Calculated properties

When MgCuAg2 (I4/mmm) is calculated with DFT (r2SCAN), the energy of formation is -0.05 eV/atom. We ran LDA+SOC on V4CP2N (P-3m1) (remark: doubtful: it includes the strain energy of another functional's geometry) and found that its energy of formation is -0.97 eV/atom. We ran DFT (r2SCAN) on Zr4Ni3Ir (Pmm2) and found that its energy of formation is -0.58 eV/atom. We ran vdW-DF2 on Bi2ZnBa (I4/mmm, No. 139) (remark: doubtful: it includes the strain energy of another functional's geometry) and found that its energy of formation is -0.46 eV/atom. We ran DFT (r2SCAN) on PdSbO4 (Cmmm, No. 65) and found that its energy of formation is -1.02 eV/atom. When In5RhCe (P4/mmm, No. 123) is calculated with RPBE, the energy of formation is -0.43 eV/atom. When InNb3Ta2 (P4/mmm, No. 123) is calculated with DFT (r2SCAN), the energy of formation is -0.03 eV/atom. We ran DFT (r2SCAN) on Ag2BaSiO4 (I222, No. 23) and found that its energy of formation is -2.02 eV/atom. When YPd3As2 (P-3m1) is calculated with DFT (r2SCAN), the energy of formation is -0.77 eV/atom. We ran optB86b-vdW on Ga3Ce3Ge2O10S3 (P-62c, No. 190) and found that its energy of formation is -2.20 eV/atom. When CsGeN (P4/nmm) is calculated with WC, the energy of formation is 0.14 eV/atom. When rubidium cobalt fluoride (RbCoF3) (Pm-3m, No. 221) is calculated with DFT-LDA, the energy of formation is -2.30 eV/atom. We ran r²SCAN+U on Ti15VO24 (P1) and found that its energy of formation is -3.11 eV/atom. When Al2Cs3H9 (P63/mmc, No. 194) is calculated with r²SCANh, the energy of formation is -0.34 eV/atom. When pyrite-type MgTe2 (Pa-3) is calculated with r²SCAN0, the energy of formation is -0.80 eV/atom. We ran DFT (r2SCAN) on Y3GeO8H3 (P21/m, No. 11) and found that its energy of formation is -2.69 eV/atom.